DFT results

r²SCAN with HSE06 band edges run on LaOs2 on AlGaAs2(110) (remark: this method failed its lab check) finished: n-type SBH = 1.02 eV, p-type SBH = 0.72 eV
GW (G0W0@HSE06) run on Ga2O3 (R-3) finished: calculated smallest direct gap = 5.665 eV [experiment: Ga2O3 (β, C2/m): smallest direct gap = 4.9 eV (ARPES)]
AM05 run on AuCuPd₂Sn₂ (#156) finished: enthalpy of formation = -0.3 eV per atom
r2SCAN run on IrMg₆Rh (#25) finished: compression modulus = 82 GPa
r2SCAN run on GaIn₄Mg₃ (#139) finished: shear modulus = 13 GPa, Young's modulus E = 35 GPa
r2SCAN run on La2PtZn (P21/m) finished: EFG Vzz (Zn) = 5.57 ×10²¹ V/m², electric field gradient asymmetry η at the zinc nucleus = 0.22, Zn quadrupolar coupling magnitude = 16.4 MHz, highest Zn NQR frequency = 4.88 MHz
r²SCAN+rVV10 run on InSe (Pnnm) finished: shear modulus = 20 GPa, Young's modulus E = 50 GPa
r²SCAN+rVV10 run on Ag₃Bi₂KRb₂ (#166) finished: electron mass m* in the basal (ab) plane = 0.21 m_e, electron effective mass along [001] = 3.3 m_e
r2SCAN run on Cd4MgHgSe4Te2 (Pmm2) finished: calculated energy band gap = 0.7 eV
PBEsol run on HTeY (#187), under uniaxial strain of -1.2% in the [0001] direction finished: ΔE vs. the undeformed cell = 1.201 meV/atom, stress along the uniaxial loading direction (positive for tension) = -1.653 GPa
SOGGA run on Cu₆MoNb (#123) finished: enthalpy of formation = 0.2 eV per atom
PBEsol run on MgNa₂Se₄Zr (#10) finished: Debye temperature (elastic) = 286.8 K
r²SCAN+rVV10 with HSE06 band edges run on O₈Pb₂Ti₃ (#12), missing lead atom (VPb) (remark: further charges may be stable) finished: (2+/2-) defect level above the top of the valence band = 0.24 eV, (2+/2-) defect level below the bottom of the conduction band = 2.58 eV
r²SCAN+rVV10 run on AgCl₄Fr₂ (#123) finished: Cl quadrupolar coupling magnitude = 29.7 MHz, highest Cl NQR frequency = 14.9 MHz
HSEsol run on PbTe₄Zn₃ (#160) finished: calculated smallest direct gap = 1.795 eV
r2SCAN run on full-Heusler AlFe₂Nb (#225) finished: CBM effective mass = 0.42 m_e
r2SCAN run on Mo₂V₃ (#166) finished: enthalpy of formation = -0.1 eV per atom
r2SCAN run on FeRuV₂ (#123), 99Ru Mössbauer effect finished: Ru IS vs. Ru metal = 0.14 mm/s, ruthenium nuclear quadrupole coupling e²Qq = 0.04 mm/s, EFG Vzz (Ru) = 0.54 ×10²¹ V/m², electric field gradient asymmetry η at the ruthenium nucleus = 0.00
r²SCAN with HSE06 band edges run on MgSn2O5 (Cmcm), Ce on Mg's site (remark: further charges may be stable) finished: free-to-bound emission linewidth at room temperature (hole capture in charge state +1) = 0.57 eV
r2SCAN run on Co₅Fe₂Ge (#55) finished: average Bader volume of Fe = 10.6 Å^3, average Bader volume of Co = 11.4 Å^3, average Bader volume of Ge = 13.1 Å^3
r²SCAN+rVV10 run on KNpSnBr6 (P-31c) finished: conduction-band density-of-states effective mass = 20 m_e, CB effective density of states at room temperature = 2.2e+21 cm⁻³, CB1–CB2 separation within the CBM spin channel = 0.00 eV, energy offset to the CBM of the other spin channel = 0.74 eV, mdh* = 13 m_e, VB effective density of states at room temperature = 1.2e+21 cm⁻³
r2SCAN run on SrBe2AsP (I4mm) finished: E above hull = 4 meV/atom, cohesion energy = 3.91 eV per atom, density = 3.98 g/cm³
r2SCAN run on monoclinic InO₄V (#12) finished: Pugh's ductility index (B/G) = 3.17, longitudinal elastic wave velocity (vl) = 6.37 km/s, speed of sound (transverse waves) = 3.00 km/s, mean sound velocity vm = 3.38 km/s, Debye temperature θD = 419 K, minimum phonon thermal conductivity = 1.2 W/(m K)
r²SCAN with HSE06 band edges run on interface between Ca₅Si₃ and Si(110), with Sr segregated at the interface (remark: this method failed its lab check) finished: n-type SBH = 0.58 eV, p-type SBH = 0.54 eV